Calculated properties

Within r²SCAN, the neodymium rhodium germanide NdRh2Ge2 in I4/mmm (remark: 4f moments left out) is found to have a net moment of 0.00 μB per formula unit. the Gd-Pd-In compound Gd2Pd2In in P4/mbm was studied in r²SCAN (remark: other calculations of this phase find no net moment), where its net moment equals 14.65 μB per formula unit. Mn2Co4GeSb in R-3m was studied in GGA-PBE (remark: another spin order may be lower), where its net moment equals 10.95 μB per formula unit. Within r²SCAN, Ni4IrCu in C2/m is found to have a net moment of 3.34 μB per formula unit.